Crystal	Symmetry	Theory	net magnetization [μB per atom]
CrSbO₃	R-3	r²SCAN+U+rVV10	0.00
PuSrO₄	C2/m	r²SCAN+U	0.33
Ti₈O₁₃	R-3	r²SCAN+U	0.00
Zn₂Rh₂La₃Si₄	Immm	r2SCAN	0.04